Calculated properties

When trigonal Lu2Rh3Cd [P-3m1, trigonal] is calculated with DFT-r2SCAN, the distance to the convex hull is 0.0 meV per atom, the cohesive energy per atom is 5.16 eV atom⁻¹, the density of states at the Fermi energy is 0.19 per eV per atom, the band value of the electronic specific heat coefficient is 2.76 mJ/(mol K²) and the theoretical density is 12.15 g/cm³.
We ran PBEsol+DMFT on trigonal WCr3Al2C2 [P3m1, trigonal] and found that its linear specific heat coefficient γ is 17.672 mJ/(mol K²).
We ran DFT-r2SCAN on monoclinic KAm2F8 [C2/m, monoclinic] and found that its distance to the convex hull is 0.0 meV per atom, its cohesive energy per atom is 4.82 eV atom⁻¹, its density of states at the Fermi energy is 0.78 per eV per atom, its band value of the electronic specific heat coefficient is 20.4 mJ/(mol K²), its theoretical density is 6.78 g/cm³ and its energy of formation including the spin-orbit interaction is -3.750 eV atom⁻¹.
When tetragonal CaLaPd5P2 [P4/mmm, tetragonal] is calculated with DFT-r2SCAN, the distance to the convex hull is 66 meV per atom, the cohesive energy per atom is 4.63 eV atom⁻¹, the density of states at the Fermi energy is 0.18 per eV per atom, the band value of the electronic specific heat coefficient is 3.78 mJ/(mol K²) and the theoretical density is 8.23 g/cm³.
When AlB2-type MgB2 [P6/mmm] is calculated with DFT-r2SCAN, the superconducting pairing gap is 2.4 meV, the spread in the pairing gap Δ is 180 %, the superconducting London penetration depth is 36 nm, the SC coherence length (ξ) is 49 nm, the renormalized Sommerfeld coefficient γ_0(1 + λ_ep) is 2.6 mJ/(K² mol of formula units) and the electronic density of states N(E_F) for both spin directions is 0.22 per eV per atom. Experiment gives it a Sommerfeld coefficient of 2.7 mJ/(mol K²) (normal state, from fields up to 16 T, specific heat).
When Rb2SiAs2 [Ibam] is calculated with r2SCAN+rVV10, the constant-volume heat capacity at 50 K is 58.0 J/(mol K), the constant-volume heat capacity at 100 K is 87.5 J/(mol K), the constant-volume heat capacity at 200 K is 109.5 J/(mol K), the constant-volume heat capacity at 298 K is 117.0 J/(mol K), the constant-volume heat capacity at 600 K is 122.5 J/(mol K) and the constant-volume heat capacity at 1000 K is 124.0 J/(mol K).
When tetragonal W2Ru [P4/mmm, tetragonal] is calculated with PBEsol+DMFT, the linear specific heat coefficient γ is 9.666 mJ/(mol K²).
When tetragonal EuPdCuP2 [I-4m2, tetragonal] is calculated with DFT-r2SCAN, the distance to the convex hull is 0.0 meV per atom, the cohesive energy per atom is 4.25 eV atom⁻¹, the density of states at the Fermi energy is 0.37 per eV per atom, the band value of the electronic specific heat coefficient is 4.30 mJ/(mol K²) and the theoretical density is 7.72 g/cm³.
We ran PBEsol+DMFT on a (0001) slab of hexagonal Mg2RuIn [P63/mmc, hexagonal] (4.2 Å thin film) and found that its linear specific heat coefficient γ is 15.996 mJ/(mol K²).
When Hf2TiAuC [P4/mmm] is calculated with DFT-r2SCAN, the distance to the convex hull is 64 meV per atom, the cohesive energy per atom is 6.38 eV atom⁻¹, the density of states at the Fermi energy is 0.36 per eV per atom, the band value of the electronic specific heat coefficient is 4.30 mJ/(mol K²), the theoretical density is 12.36 g/cm³ and the energy of formation including the spin-orbit interaction is -0.710 eV atom⁻¹.
We ran DFT-r2SCAN on cubic In24Sn5 [I-43m, cubic] and found that its cohesive energy per atom is 2.50 eV atom⁻¹, its density of states at the Fermi energy is 0.47 per eV per atom, its band value of the electronic specific heat coefficient is 32.2 mJ/(mol K²), its theoretical density is 7.12 g/cm³ and its energy of formation including the spin-orbit interaction is 0.049 eV atom⁻¹.
We ran r2SCAN+DMFT at 600 K with a fixed double counting on tetragonal Ti4NiBi2 [I4/mcm, tetragonal] and found that its minimum of the magnetic-ion character at the VBM and at the CBM (DMFT, 0 if gapless or if the gap is set by a wide band) is 0.00 % and its electronic heat capacity coefficient by DMFT is 23.38 mJ/(mol K²).
When tetragonal CeIr2Si [I41/amd, tetragonal] is calculated with DFT-r2SCAN, the distance to the convex hull is 0.0 meV per atom, the cohesive energy per atom is 6.81 eV atom⁻¹, the density of states at the Fermi energy is 0.71 per eV per atom, the band value of the electronic specific heat coefficient is 6.72 mJ/(mol K²), the theoretical density is 12.49 g/cm³ and the energy of formation including the spin-orbit interaction is -1.071 eV atom⁻¹.
When Y4RuSb [C2/c] is calculated with DFT-r2SCAN, the distance to the convex hull is 62 meV per atom, the cohesive energy per atom is 4.85 eV atom⁻¹, the density of states at the Fermi energy is 0.86 per eV per atom, the band value of the electronic specific heat coefficient is 12.18 mJ/(mol K²), the theoretical density is 5.73 g/cm³ and the energy of formation including the spin-orbit interaction is -0.626 eV atom⁻¹.
When monoclinic Cs6Rb2Au2O [C2/m, monoclinic] is calculated with DFT-r2SCAN, the distance to the convex hull is 42 meV per atom, the cohesive energy per atom is 1.81 eV atom⁻¹, the density of states at the Fermi energy is 0.51 per eV per atom, the band value of the electronic specific heat coefficient is 13.2 mJ/(mol K²), the theoretical density is 3.20 g/cm³ and the energy of formation including the spin-orbit interaction is -0.402 eV atom⁻¹.
When monoclinic ZnInGa2 [P21/m, monoclinic] is calculated with DFT-r2SCAN, the distance to the convex hull is 89 meV per atom, the cohesive energy per atom is 2.30 eV atom⁻¹, the density of states at the Fermi energy is 0.32 per eV per atom, the band value of the electronic specific heat coefficient is 3.00 mJ/(mol K²) and the theoretical density is 6.82 g/cm³.